| Formula | Space group | Method | Remark | Result | experiment |
|---|---|---|---|---|---|
| monoclinic C11H12N6O3 | Cc, no. 9 | r2SCAN+rVV10 | - | E_hull 293 meV per atom; energy of cohesion 4.83 eV atom⁻¹; crystallographic density Dx 1.58 g/cm³ | - |
| trigonal CsKNpCl6 | P-31c, no. 163 | r2SCAN+rVV10 | - | E_hull 57 meV per atom; energy of cohesion 3.91 eV atom⁻¹; crystallographic density Dx 3.38 g/cm³; ΔHf (incl. SOC) -2.293 eV atom⁻¹ | - |
| monoclinic RbGaAs | C2/m, no. 12 | r2SCAN+rVV10 | - | E_hull 24 meV per atom; energy of cohesion 2.82 eV atom⁻¹; crystallographic density Dx 4.44 g/cm³ | - |
| rhombohedral MgMnGa2O6 | R3, no. 146 | r2SCAN+U | - | E_hull 26 meV per atom; crystallographic density Dx 5.42 g/cm³ | - |
| monoclinic AgTeO3 | P21/c, no. 14 | DFT (r2SCAN) | - | E_hull 0.0 meV per atom; energy of cohesion 3.54 eV atom⁻¹; crystallographic density Dx 6.24 g/cm³; ΔHf (incl. SOC) -0.789 eV atom⁻¹ | - |
| monoclinic C7H2N4O4 | P21/c, no. 14 | r2SCAN+rVV10 | - | E_hull 708 meV per atom; energy of cohesion 5.12 eV atom⁻¹; crystallographic density Dx 1.79 g/cm³ | - |
| tetragonal FrLiI2 | P4/nmm, no. 129 | r2SCAN+rVV10 | - | E_hull 7 meV per atom; crystallographic density Dx 4.84 g/cm³; ΔHf (incl. SOC) -1.535 eV atom⁻¹ | - |
| tetragonal PrZn2PN4 | I-42m, no. 121 | DFT (r2SCAN) | 4f levels left out | E_hull 0.0 meV per atom; crystallographic density Dx 6.33 g/cm³ | - |
| triclinic C16H15NO2 | P-1, no. 2 | r2SCAN+rVV10 | - | E_hull 187 meV per atom; energy of cohesion 5.09 eV atom⁻¹; crystallographic density Dx 1.34 g/cm³ | - |
| triclinic CsTlSiSe3 | P-1, no. 2 | r2SCAN+rVV10 | - | E_hull 0.0 meV per atom; energy of cohesion 3.56 eV atom⁻¹; crystallographic density Dx 5.13 g/cm³; ΔHf (incl. SOC) -0.857 eV atom⁻¹ | - |
| Li3MnPtO6 | C2 | DFT (r2SCAN) | - | E_hull 82 meV per atom; energy of cohesion 4.44 eV atom⁻¹; crystallographic density Dx 5.74 g/cm³; ΔHf (incl. SOC) -1.659 eV atom⁻¹ | - |
| orthorhombic AgCuS (copper silver sulfide) | Cmcm, no. 63 | DFT (r2SCAN) | - | E_hull 17 meV per atom; energy of cohesion 3.42 eV atom⁻¹; crystallographic density Dx 6.14 g/cm³ | density = 6.26 g/cm³ (stromeyerite, from X-ray cell) |
| Rb3Pa2UAs6 | C2/m | r2SCAN+rVV10 | - | E_hull 17 meV per atom; energy of cohesion 4.30 eV atom⁻¹; crystallographic density Dx 6.28 g/cm³; ΔHf (incl. SOC) -0.943 eV atom⁻¹ | - |
| monoclinic BaLa2Co | C2/m, no. 12 | DFT (r2SCAN) | - | E_hull 89 meV per atom; energy of cohesion 3.61 eV atom⁻¹; crystallographic density Dx 5.28 g/cm³ | - |
| CsLi6NbO6 | R-3m | DFT (r2SCAN) | - | E_hull 24 meV per atom; energy of cohesion 4.69 eV atom⁻¹; crystallographic density Dx 4.10 g/cm³ | - |
| orthorhombic Cs3MnO4 | Imm2, no. 44 | r2SCAN+U | - | E_hull 32 meV per atom; crystallographic density Dx 4.58 g/cm³ | - |